With r2SCAN meta-GGA, we obtain for IrMg2Li [#225] a magnetic moment of 0.00 μB/formula unit.
Calculations on PdPt2Cr [#123] with DFT (PBEsol) (remark: other calculations of this phase find no net moment) yield a magnetic moment of 2.57 μB/formula unit.
With DFT-LDA, we obtain for FeNaSe2 [#20] a magnetic moment of 0.00 μB/formula unit.
With r²SCAN+rVV10, we obtain for AlBa3O3NHF [#19] a magnetic moment of 0.00 μB/formula unit.
Calculations on AlMo2Nb [#131] with r2SCAN meta-GGA yield a magnetic moment of 0.00 μB/formula unit.
Calculations on CdSnSbP [Cc] with r²SCAN+rVV10 yield a magnetic moment of 0.00 μB/formula unit.
Calculations on PtFe3Ir3 [#63] with TM yield a magnetic moment of 0.00 μB/formula unit.
Calculations on In15Cd8AuGe8As32 [#82] with r²SCAN+rVV10 yield a magnetic moment of 0.00 μB/formula unit.